YCo3Zn2 (P6/mmm, #191); DFT (r2SCAN); m(Y): -0.17 μ_B; m(Co): 1.68 μ_B; m(Zn): -0.03 μ_B
ZrFePd6 (P4/mmm, #123); DFT (r2SCAN); m(Fe): 3.67 μ_B
RbSrPuCl6 (P-31c); r²SCAN+rVV10; m(Pu): 4.71 μ_B
Ca2MnPd9 (P4/mmm, #123); DFT (r2SCAN); m(Mn): 4.19 μ_B
CrFe2Ni2 (P-1, #2); DFT (r2SCAN); m(Cr): -2.77 μ_B
TiCuGa (Imma, #74); DFT (r2SCAN); m(Ti): 0.99 μ_B; m(Cu): 0.05 μ_B
CaZrV2O7 (C2, #5); r²SCAN+U; m(V): 0.78 μ_B
EuSnSi3O9 (P-6c2, #188); DFT (r2SCAN); m(Eu): 6.82 μ_B
Eu2NiH6 (I4/mmm); DFT (r2SCAN); m(Eu): 6.50 μ_B; m(Ni): 0.15 μ_B
NiPd (Pmma, #51); DFT (r2SCAN); m(Ni): 0.99 μ_B; m(Pd): 0.27 μ_B
Ti2FeCoPt2Al2 (P-4m2, #115); DFT (r2SCAN); m(Ti): 0.22 μ_B; m(Fe): -2.06 μ_B; m(Co): 1.66 μ_B
Fe3OF5 (C2/m, #12); r²SCAN+U; m(O): 0.28 μ_B
InPuCl5 (C2/c); r²SCAN+rVV10; m(Pu): 3.89 μ_B
NaCeIn2Br6 (R3, #146); r²SCAN+U; m(Ce): 1.01 μ_B
Fe3Pd (Fm-3m, #225); DFT (r2SCAN); m(Pd): 0.52 μ_B
Sc2Zr3C4 (C2/m, #12); DFT (r2SCAN); m(Sc): 0.04 μ_B
VFeZn (I4mm, #107); DFT (r2SCAN); m(V): -1.73 μ_B; m(Fe): 2.57 μ_B; m(Zn): -0.04 μ_B
NaNpO3 (Cc, #9); r²SCAN+U; m(Np): 1.76 μ_B
KPu3Br8 (Pm-3m, #221); r²SCAN+rVV10; m(Pu): 5.41 μ_B
Ti6IrGa (Pm-3); DFT (r2SCAN); m(Ti): 0.44 μ_B; m(Ir): -0.09 μ_B; m(Ga): -0.04 μ_B
Ti4MnCo3 (P4/mmm, #123); DFT (r2SCAN); m(Mn): 0.11 μ_B
Tl2LaCeS4 (P2/m, #10); r²SCAN+rVV10; m(Ce): 0.99 μ_B
Ba2Sr6IrPd (Fm-3m); DFT (r2SCAN); m(Ba): 0.19 μ_B; m(Ir): 0.16 μ_B; m(Pd): 0.07 μ_B
RbBa2CeBr8 (P2/m, #10); r²SCAN+U; m(Ce): 1.01 μ_B
Cu2RuGa (P4/mmm, #123); DFT (r2SCAN); m(Ru): 0.76 μ_B
CuMn5O12 (C2/m, #12); r²SCAN+U+rVV10; m(Cu): -0.33 μ_B
LiCaPuF8 (C2, #5); r²SCAN+U; m(Pu): 2.71 μ_B
AgCuPdF6 (P42nm, #102); DFT (r2SCAN); m(Ag): 0.23 μ_B; m(Cu): 0.93 μ_B; m(Pd): -1.18 μ_B
CrMnPt14 (P4/mmm); DFT (r2SCAN); m(Cr): -3.05 μ_B; m(Mn): 4.04 μ_B
ZnNiPdF6 (P-31c, #163); r²SCAN+U; m(Ni): 1.73 μ_B; m(Pd): -1.44 μ_B; m(F): -0.03 μ_B
RbNiRhCl6 (P312, #149); r²SCAN+U+rVV10; m(Ni): 1.68 μ_B; m(Cl): 0.04 μ_B
Ca2MnRuO6 (P21/c, #14); r²SCAN+U; m(Mn): 3.18 μ_B; m(Ru): -1.36 μ_B